First-principles data

* Ni3InPbS2 (space group R-3m): r²SCAN volume of the conventional unit cell (hexagonal axes, Z = 3) 353.6 Å³
* β1-NiZn: r²SCAN volume of the conventional unit cell (2 atoms) 23.25 Å³
* monoclinic PbGe3Te4 (space group Pm, no. 6): PET-OMat-S (machine-learned potential) volume of the conventional unit cell (Z = 1) 243.5 Å³
* orthorhombic ordered Ba0.5Sr0.5Zn2 (space group Immm, no. 71): r²SCAN volume of the conventional unit cell 319.8 Å³, number of atoms in the cell 12
* BaV2O6 (space group C2/m): r²SCAN volume of the conventional unit cell 246.8 Å³, number of formula units Z 2
* monoclinic HfTi4MoN6 (space group C2/m, no. 12): PBEsol volume of the conventional unit cell (24 atoms) 234.5 Å³
* monoclinic KLiZnO2 (space group C2/m, no. 12): r²SCAN volume of the conventional unit cell 254.2 Å³, number of atoms in the cell 20, volume per atom 12.71 Å³
* Ca2PbP2 (space group P-4m2): MACE-MPA-0 (machine-learned potential) volume of the conventional unit cell 134.7 Å³, number of formula units Z 1